{"compound": "Au8Al", "space_group": "I4/mmm", "method": "DFT (r2SCAN)", "ωp [eV]": 7.20, "rms band velocity at the Fermi level [×10⁵ m/s]": 10.8, "interconnect figure of merit ρλ [×10⁻¹⁶ Ω m²]": 10.7, "plasma frequency along the direction where it is lowest [eV]": 7.07, "maximum Drude plasma frequency [eV]": 7.46, "ρ0λ along the best axis [×10⁻¹⁶ Ω m²]": 9.88}
{"compound": "orthorhombic MgAg₂Ga₄", "space_group": "Imm2", "method": "DFT (r2SCAN)", "ωp [eV]": 8.20, "rms band velocity at the Fermi level [×10⁵ m/s]": 11.8, "interconnect figure of merit ρλ [×10⁻¹⁶ Ω m²]": 8.95, "plasma frequency along the direction where it is lowest [eV]": 6.80, "maximum Drude plasma frequency [eV]": 9.01, "ρ0λ along the best axis [×10⁻¹⁶ Ω m²]": 7.67}
{"compound": "AgAuSe", "space_group": "C2/m", "method": "DFT (r2SCAN)", "ωp [eV]": 1.26, "rms band velocity at the Fermi level [×10⁵ m/s]": 4.71, "interconnect figure of merit ρλ [×10⁻¹⁶ Ω m²]": 158, "plasma frequency along the direction where it is lowest [eV]": 1.07, "maximum Drude plasma frequency [eV]": 1.41, "ρ0λ along the best axis [×10⁻¹⁶ Ω m²]": 122}
{"compound": "monoclinic SrPt₂In₂", "space_group": "C2/m", "method": "DFT (r2SCAN)", "ωp [eV]": 4.42, "rms band velocity at the Fermi level [×10⁵ m/s]": 7.15, "interconnect figure of merit ρλ [×10⁻¹⁶ Ω m²]": 19.1, "plasma frequency along the direction where it is lowest [eV]": 2.88, "maximum Drude plasma frequency [eV]": 5.20, "ρ0λ along the best axis [×10⁻¹⁶ Ω m²]": 14.1}
{"compound": "tetragonal BaAg₂Sn₂", "space_group": "I4/mmm", "method": "DFT (r2SCAN)", "ωp [eV]": 5.96, "rms band velocity at the Fermi level [×10⁵ m/s]": 9.05, "interconnect figure of merit ρλ [×10⁻¹⁶ Ω m²]": 13.0, "plasma frequency along the direction where it is lowest [eV]": 3.92, "maximum Drude plasma frequency [eV]": 6.76, "ρ0λ along the best axis [×10⁻¹⁶ Ω m²]": 10.4}
{"compound": "RhIrPt14", "space_group": "Amm2", "method": "DFT (r2SCAN)", "ωp [eV]": 5.00, "rms band velocity at the Fermi level [×10⁵ m/s]": 3.06, "interconnect figure of merit ρλ [×10⁻¹⁶ Ω m²]": 6.79, "plasma frequency along the direction where it is lowest [eV]": 3.51, "maximum Drude plasma frequency [eV]": 5.61, "ρ0λ along the best axis [×10⁻¹⁶ Ω m²]": 5.64}
{"compound": "orthorhombic Sr₃Al₂Ge₂", "space_group": "Immm", "method": "DFT (r2SCAN)", "ωp [eV]": 2.32, "rms band velocity at the Fermi level [×10⁵ m/s]": 4.63, "interconnect figure of merit ρλ [×10⁻¹⁶ Ω m²]": 44.3, "plasma frequency along the direction where it is lowest [eV]": 0.72, "maximum Drude plasma frequency [eV]": 2.95, "ρ0λ along the best axis [×10⁻¹⁶ Ω m²]": 25.3}
{"compound": "Hf2Co", "space_group": "Pnma", "method": "DFT (r2SCAN)", "ωp [eV]": 3.05, "rms band velocity at the Fermi level [×10⁵ m/s]": 2.95, "interconnect figure of merit ρλ [×10⁻¹⁶ Ω m²]": 17.5, "plasma frequency along the direction where it is lowest [eV]": 2.50, "maximum Drude plasma frequency [eV]": 3.37, "ρ0λ along the best axis [×10⁻¹⁶ Ω m²]": 15.0}
{"compound": "PtAuSn4", "space_group": "P4/mmm", "method": "DFT (r2SCAN)", "ωp [eV]": 5.85, "rms band velocity at the Fermi level [×10⁵ m/s]": 9.01, "interconnect figure of merit ρλ [×10⁻¹⁶ Ω m²]": 13.7, "plasma frequency along the direction where it is lowest [eV]": 5.51, "maximum Drude plasma frequency [eV]": 6.46, "ρ0λ along the best axis [×10⁻¹⁶ Ω m²]": 11.3}
{"compound": "VFe2Rh", "space_group": "P4/mmm", "method": "DFT (r2SCAN)", "ωp [eV]": 4.76, "rms band velocity at the Fermi level [×10⁵ m/s]": 3.91, "interconnect figure of merit ρλ [×10⁻¹⁶ Ω m²]": 9.50, "plasma frequency along the direction where it is lowest [eV]": 4.73, "maximum Drude plasma frequency [eV]": 4.77, "ρ0λ along the best axis [×10⁻¹⁶ Ω m²]": 9.06}
{"compound": "hexagonal UFeGa", "space_group": "P6̄2m", "method": "DFT (r2SCAN)", "ωp [eV]": 3.08, "rms band velocity at the Fermi level [×10⁵ m/s]": 2.30, "interconnect figure of merit ρλ [×10⁻¹⁶ Ω m²]": 14.6, "plasma frequency along the direction where it is lowest [eV]": 2.71, "maximum Drude plasma frequency [eV]": 3.71, "ρ0λ along the best axis [×10⁻¹⁶ Ω m²]": 11.1}
{"compound": "Ce6Ru2Pb", "space_group": "C2/m", "method": "DFT (r2SCAN)", "ωp [eV]": 1.36, "rms band velocity at the Fermi level [×10⁵ m/s]": 1.02, "plasma frequency along the direction where it is lowest [eV]": 1.08, "maximum Drude plasma frequency [eV]": 1.52}
{"compound": "NbW6Mo", "space_group": "P4/mmm", "method": "DFT (r2SCAN)", "ωp [eV]": 6.30, "rms band velocity at the Fermi level [×10⁵ m/s]": 8.34, "interconnect figure of merit ρλ [×10⁻¹⁶ Ω m²]": 11.6, "plasma frequency along the direction where it is lowest [eV]": 6.26, "maximum Drude plasma frequency [eV]": 6.33, "ρ0λ along the best axis [×10⁻¹⁶ Ω m²]": 11.5}
{"compound": "tetragonal Y₄In₂O", "space_group": "I4/mmm", "method": "DFT (r2SCAN)", "ωp [eV]": 1.43, "rms band velocity at the Fermi level [×10⁵ m/s]": 3.61, "interconnect figure of merit ρλ [×10⁻¹⁶ Ω m²]": 91.5, "plasma frequency along the direction where it is lowest [eV]": 1.39, "maximum Drude plasma frequency [eV]": 1.52, "ρ0λ along the best axis [×10⁻¹⁶ Ω m²]": 87.8}
{"compound": "orthorhombic La₂Mg₄CuAg", "space_group": "Amm2", "method": "DFT (r2SCAN)", "ωp [eV]": 3.33, "rms band velocity at the Fermi level [×10⁵ m/s]": 4.28, "interconnect figure of merit ρλ [×10⁻¹⁶ Ω m²]": 20.0, "plasma frequency along the direction where it is lowest [eV]": 3.06, "maximum Drude plasma frequency [eV]": 3.77, "ρ0λ along the best axis [×10⁻¹⁶ Ω m²]": 16.2}
{"compound": "monoclinic Zr₃Co₂Ga₄", "space_group": "C2/m", "method": "DFT (r2SCAN)", "ωp [eV]": 2.22, "rms band velocity at the Fermi level [×10⁵ m/s]": 2.71, "interconnect figure of merit ρλ [×10⁻¹⁶ Ω m²]": 29.5, "plasma frequency along the direction where it is lowest [eV]": 1.76, "maximum Drude plasma frequency [eV]": 2.53, "ρ0λ along the best axis [×10⁻¹⁶ Ω m²]": 23.0}
{"compound": "Ba2Pd", "space_group": "R3m", "method": "r2SCAN+rVV10", "ωp [eV]": 2.11, "rms band velocity at the Fermi level [×10⁵ m/s]": 4.22, "interconnect figure of merit ρλ [×10⁻¹⁶ Ω m²]": 47.8, "plasma frequency along the direction where it is lowest [eV]": 2.10, "maximum Drude plasma frequency [eV]": 2.12, "ρ0λ along the best axis [×10⁻¹⁶ Ω m²]": 45.1}
{"compound": "Sc4CoRu2Ga", "space_group": "R-3m", "method": "DFT (r2SCAN)", "ωp [eV]": 2.34, "rms band velocity at the Fermi level [×10⁵ m/s]": 2.62, "interconnect figure of merit ρλ [×10⁻¹⁶ Ω m²]": 25.8, "plasma frequency along the direction where it is lowest [eV]": 1.97, "maximum Drude plasma frequency [eV]": 2.50, "ρ0λ along the best axis [×10⁻¹⁶ Ω m²]": 23.0}
{"compound": "La3Y2Ge3", "space_group": "P63/mcm", "method": "DFT (r2SCAN)", "ωp [eV]": 1.90, "rms band velocity at the Fermi level [×10⁵ m/s]": 2.61, "interconnect figure of merit ρλ [×10⁻¹⁶ Ω m²]": 38.3, "plasma frequency along the direction where it is lowest [eV]": 1.77, "maximum Drude plasma frequency [eV]": 2.13, "ρ0λ along the best axis [×10⁻¹⁶ Ω m²]": 31.5}
{"compound": "LaFe2Al2B", "space_group": "P4/mmm", "method": "DFT (r2SCAN)", "ωp [eV]": 2.08, "rms band velocity at the Fermi level [×10⁵ m/s]": 2.74, "interconnect figure of merit ρλ [×10⁻¹⁶ Ω m²]": 33.3, "plasma frequency along the direction where it is lowest [eV]": 1.71, "maximum Drude plasma frequency [eV]": 2.24, "ρ0λ along the best axis [×10⁻¹⁶ Ω m²]": 28.4}
{"compound": "rhombohedral SrAgIn₂", "space_group": "R3̄m", "method": "DFT (r2SCAN)", "ωp [eV]": 4.53, "rms band velocity at the Fermi level [×10⁵ m/s]": 7.69, "interconnect figure of merit ρλ [×10⁻¹⁶ Ω m²]": 20.6, "plasma frequency along the direction where it is lowest [eV]": 2.60, "maximum Drude plasma frequency [eV]": 5.23, "ρ0λ along the best axis [×10⁻¹⁶ Ω m²]": 16.3}
{"compound": "tetragonal CePt₂Sn₂", "space_group": "P4/nmm", "method": "DFT (r2SCAN)", "ωp [eV]": 4.33, "rms band velocity at the Fermi level [×10⁵ m/s]": 5.32, "plasma frequency along the direction where it is lowest [eV]": 3.13, "maximum Drude plasma frequency [eV]": 4.82}
{"compound": "tetragonal Nb₅Pt₄Au", "space_group": "P4/mmm", "method": "DFT (r2SCAN)", "ωp [eV]": 5.89, "rms band velocity at the Fermi level [×10⁵ m/s]": 6.14, "interconnect figure of merit ρλ [×10⁻¹⁶ Ω m²]": 9.55, "plasma frequency along the direction where it is lowest [eV]": 4.44, "maximum Drude plasma frequency [eV]": 6.49, "ρ0λ along the best axis [×10⁻¹⁶ Ω m²]": 8.09}
{"compound": "orthorhombic La₂Ag₃Sn₆", "space_group": "Cmcm", "method": "DFT (r2SCAN)", "ωp [eV]": 2.59, "rms band velocity at the Fermi level [×10⁵ m/s]": 4.24, "interconnect figure of merit ρλ [×10⁻¹⁶ Ω m²]": 34.0, "plasma frequency along the direction where it is lowest [eV]": 2.36, "maximum Drude plasma frequency [eV]": 2.81, "ρ0λ along the best axis [×10⁻¹⁶ Ω m²]": 29.4}
{"compound": "hexagonal Gd₆FeBi₂", "space_group": "P6̄2m", "method": "r2SCAN+rVV10", "ωp [eV]": 1.56, "rms band velocity at the Fermi level [×10⁵ m/s]": 2.05, "interconnect figure of merit ρλ [×10⁻¹⁶ Ω m²]": 47.7, "plasma frequency along the direction where it is lowest [eV]": 1.35, "maximum Drude plasma frequency [eV]": 1.91, "ρ0λ along the best axis [×10⁻¹⁶ Ω m²]": 32.2}
{"compound": "trigonal CaAu₂Zn₂Ga", "space_group": "P3̄m1", "method": "DFT (r2SCAN)", "ωp [eV]": 6.87, "rms band velocity at the Fermi level [×10⁵ m/s]": 10.4, "interconnect figure of merit ρλ [×10⁻¹⁶ Ω m²]": 11.3, "plasma frequency along the direction where it is lowest [eV]": 4.88, "maximum Drude plasma frequency [eV]": 7.67, "ρ0λ along the best axis [×10⁻¹⁶ Ω m²]": 9.56}
{"compound": "La3Au2", "space_group": "I4/mmm", "method": "DFT (r2SCAN)", "ωp [eV]": 3.34, "rms band velocity at the Fermi level [×10⁵ m/s]": 3.67, "interconnect figure of merit ρλ [×10⁻¹⁶ Ω m²]": 18.3, "plasma frequency along the direction where it is lowest [eV]": 1.61, "maximum Drude plasma frequency [eV]": 3.93, "ρ0λ along the best axis [×10⁻¹⁶ Ω m²]": 13.4}
{"compound": "monoclinic Rh₆PtAl", "space_group": "C2/m", "method": "DFT (r2SCAN)", "ωp [eV]": 3.63, "rms band velocity at the Fermi level [×10⁵ m/s]": 2.53, "interconnect figure of merit ρλ [×10⁻¹⁶ Ω m²]": 10.7, "plasma frequency along the direction where it is lowest [eV]": 3.23, "maximum Drude plasma frequency [eV]": 3.82, "ρ0λ along the best axis [×10⁻¹⁶ Ω m²]": 9.59}
{"compound": "orthorhombic MgSi", "space_group": "Pnma", "method": "DFT (r2SCAN)", "ωp [eV]": 3.20, "rms band velocity at the Fermi level [×10⁵ m/s]": 5.29, "interconnect figure of merit ρλ [×10⁻¹⁶ Ω m²]": 27.3, "plasma frequency along the direction where it is lowest [eV]": 2.48, "maximum Drude plasma frequency [eV]": 3.70, "ρ0λ along the best axis [×10⁻¹⁶ Ω m²]": 22.8}
{"compound": "tetragonal La₂Ni₃ZnSi₄", "space_group": "P4̄m2", "method": "DFT (r2SCAN)", "ωp [eV]": 4.36, "rms band velocity at the Fermi level [×10⁵ m/s]": 5.58, "interconnect figure of merit ρλ [×10⁻¹⁶ Ω m²]": 14.9, "plasma frequency along the direction where it is lowest [eV]": 2.64, "maximum Drude plasma frequency [eV]": 5.01, "ρ0λ along the best axis [×10⁻¹⁶ Ω m²]": 11.4}
{"compound": "monoclinic LaNi₈P₂", "space_group": "C2/m", "method": "DFT (r2SCAN)", "ωp [eV]": 3.09, "rms band velocity at the Fermi level [×10⁵ m/s]": 2.77, "interconnect figure of merit ρλ [×10⁻¹⁶ Ω m²]": 15.2, "plasma frequency along the direction where it is lowest [eV]": 2.49, "maximum Drude plasma frequency [eV]": 3.63, "ρ0λ along the best axis [×10⁻¹⁶ Ω m²]": 11.8}
{"compound": "hexagonal TaV₂B₆", "space_group": "P6/mmm", "method": "DFT (r2SCAN)", "ωp [eV]": 5.91, "rms band velocity at the Fermi level [×10⁵ m/s]": 5.22, "interconnect figure of merit ρλ [×10⁻¹⁶ Ω m²]": 7.79, "plasma frequency along the direction where it is lowest [eV]": 5.43, "maximum Drude plasma frequency [eV]": 6.77, "ρ0λ along the best axis [×10⁻¹⁶ Ω m²]": 6.16}